First-principles data

We ran DFT-PBEsol on trigonal Pb$_{3}$Se$_{2}$Te (P$\bar{3}$m1, no. 164) (remark: without LO-TO splitting) and found that its top zone-centre optical mode is 142 cm^-1.
We ran r²SCAN+U on AgNiRuF6 (P-31c) (remark: without LO-TO splitting) and found that its top zone-centre optical mode is 531 cm^-1.
We ran DFT-r2SCAN on rhombohedral ordered PbSnS$_{1.5}$Se$_{0.5}$ (R$\bar{3}$m, no. 166) (-4.5% uniaxial deformation along [0001], cell otherwise fixed) (remark: without LO-TO splitting) and found that its top zone-centre optical mode is 242 cm^-1.
We ran DFT-HSE06 on trigonal RbLiZnF$_{6}$ (P312, no. 149) (uniaxial strain ε = +1.5% along [0001]) (remark: without LO-TO splitting) and found that its top zone-centre optical mode is 472 cm^-1.
When 1T-SnSe2 (P-3m1) (at 1 GPa) is calculated with r²SCAN+D3(BJ) (remark: without LO-TO splitting), the top zone-centre optical mode is 252 cm^-1.
When CsAuAlF6 (C2) is calculated with SevenNet-0 (machine-learned potential) (remark: without LO-TO splitting), the top zone-centre optical mode is 588 cm^-1.
We ran DFT-PBEsol on trigonal InAl$_{2}$AsSb$_{2}$ (P3m1, no. 156) (using the InGa$_{2}$AsSb$_{2}$ cell parameters) (remark: without LO-TO splitting) and found that its top zone-centre optical mode is 325 cm^-1.
We ran r²SCAN+rVV10 on hexagonal Ca$_{3}$BiN (P6$_{3}$/mmc, no. 194) (remark: without LO-TO splitting) and found that its top zone-centre optical mode is 608 cm^-1.
We ran DFT-PBEsol on tetragonal Sr$_{2}$CuO$_{4}$ (I4/mmm, no. 139) (pressurized to 8 GPa) (remark: without LO-TO splitting) and found that its top zone-centre optical mode is 638 cm^-1.
When trigonal SnPAsO$_{6}$ (P312, no. 149) is calculated with DFT-PBEsol (remark: without LO-TO splitting), the top zone-centre optical mode is 767 cm^-1.
We ran DFT (LDA) on cubic InSnSb (F$\bar{4}$3m, no. 216) (using the InSnBi cell parameters) (remark: doubtful; without LO-TO splitting) and found that its top zone-centre optical mode is 84 cm^-1.
We ran DFT-PBEsol on hexagonal Hg$_{2}$Al (P6$_{3}$mc, no. 186) (remark: without LO-TO splitting) and found that its top zone-centre optical mode is 194 cm^-1.
We ran DFT-PBEsol on rhombohedral ScInS$_{2}$ (R3m, no. 160) (remark: without LO-TO splitting) and found that its top zone-centre optical mode is 315 cm^-1.
When monoclinic SrCoS$_{2}$O$_{8}$ (C2/m, no. 12) (using the BaCoS$_{2}$O$_{8}$ cell parameters) is calculated with DFT-PBEsol (remark: without LO-TO splitting), the top zone-centre optical mode is 1165 cm^-1.
When orthorhombic CdMg$_{2}$STe$_{2}$ (C222, no. 21) is calculated with PET-OMAD-S (machine-learned potential) (remark: without LO-TO splitting), the top zone-centre optical mode is 301 cm^-1.
We ran PET-OMat-S (machine-learned potential) on tetragonal HgCu$_{4}$ (I4/m, no. 87) (uniaxial strain ε = -1% along [110]) (remark: without LO-TO splitting) and found that its top zone-centre optical mode is 185 cm^-1.
We ran DFT-PBEsol on ZrAl3-type Pd3In (I4/mmm) (-2% biaxial strain in the (100) plane) (remark: without LO-TO splitting) and found that its top zone-centre optical mode is 220 cm^-1.
When rhombohedral Ta$_{2}$Mn$_{3}$Be (R$\bar{3}$m, no. 166) is calculated with DFT-PBEsol (remark: without LO-TO splitting), the top zone-centre optical mode is 602 cm^-1.
When rhombohedral ordered HfAs$_{0.5}$P$_{0.5}$ (R3m, no. 160) is calculated with DFT-PBEsol (remark: without LO-TO splitting), the top zone-centre optical mode is 386 cm^-1.
When tetragonal YFe$_{2}$Sn$_{2}$ (I4/mmm, no. 139) is calculated with PET-OMat-S (machine-learned potential) (remark: without LO-TO splitting), the top zone-centre optical mode is 218 cm^-1.
We ran DFT-r2SCAN on Mg4GeSe5 (I4/m) (+1.5% biaxial strain in the (001) plane) (remark: without LO-TO splitting) and found that its top zone-centre optical mode is 213 cm^-1.
When GeSnS3Te (P3m1) (-1.5% biaxial strain in the (0001) plane, other dimensions held) is calculated with rVV10 (remark: without LO-TO splitting), the top zone-centre optical mode is 324 cm^-1.
When hexagonal ScPt$_{2}$Zn$_{3}$ (P6/mmm, no. 191) (+1% biaxial strain parallel to (0001), zero out-of-plane strain) is calculated with DFT-r2SCAN (remark: without LO-TO splitting), the top zone-centre optical mode is 278 cm^-1.
When tetragonal CuGaCl$_{4}$ (I$\bar{4}$, no. 82) (-2% (001) biaxial strain) is calculated with DFT-PBEsol (remark: without LO-TO splitting), the top zone-centre optical mode is 351 cm^-1.
When hexagonal LiFeSe$_{2}$ (P6$_{3}$mc, no. 186) is calculated with SevenNet-0 (machine-learned potential) (remark: without LO-TO splitting), the top zone-centre optical mode is 299 cm^-1.
We ran MACE-MPA-0 (machine-learned potential) on monoclinic ordered Na$_{0.5}$Li$_{0.5}$RuSe$_{3}$ (C2, no. 5) (remark: without LO-TO splitting) and found that its top zone-centre optical mode is 323 cm^-1.
When monoclinic Pb$_{2}$Cu(BO$_{3}$)$_{2}$ (P2$_{1}$/c, no. 14) is calculated with DFT-r2SCAN (remark: without LO-TO splitting), the top zone-centre optical mode is 1299 cm^-1.
We ran PBE0 on tetragonal LuZn$_{3}$Hf$_{3}$F$_{21}$ (P42$_{1}$2, no. 90) (remark: without LO-TO splitting) and found that its top zone-centre optical mode is 663 cm^-1.
We ran DFT-HSE06 on orthorhombic Mo$_{5}$Ru$_{3}$ (Cmmm, no. 65) (remark: without LO-TO splitting) and found that its top zone-centre optical mode is 249 cm^-1.
We ran DFT-r2SCAN on orthorhombic AuScSnS$_{3}$ (Pnma, no. 62) (remark: without LO-TO splitting) and found that its top zone-centre optical mode is 377 cm^-1.
We ran DFT-r2SCAN on PdCu2Ag (P4/mmm) (remark: without LO-TO splitting) and found that its top zone-centre optical mode is 219 cm^-1.
We ran DFT-PBEsol on tetragonal MgTaIr$_{2}$ (I4/mmm, no. 139) (remark: without LO-TO splitting) and found that its top zone-centre optical mode is 342 cm^-1.